Computed values

Compound, Symmetry, Case, Functional, Remark, Result
Sr2YbAsCl3, P4/mmm, -, r2SCAN+rVV10 shifted to the HSE06 gap, -, long-wavelength refractive index 2.08; electronic contribution to the dielectric constant 4.33; refractive index n (λ = 589 nm) 2.74; double refraction at long wavelengths 0.170; birefringence (λ = 589 nm) 0.701; energy at which direct absorption first reaches 1 per micrometre 2.06 eV
amorphous Si77Al16Ti7 oxide, -, -, r2SCAN+rVV10, a learned potential made the glass, mass density (ρ) 2.296 g/cm³; tensile modulus 68.154 GPa; average cation coordination number 4.039; mean bond distance 1.657 Å; energy of formation from the elements -2.988 eV/atom
CaCdAsH, P63mc, +1.5% uniaxial strain along [11-20], r2SCAN, -, ε(0) 16
Y₂WN₄, #70, on the lattice of La2WN4, GW (G0W0 from HSE06), -, calculated electronic band gap 2.4 eV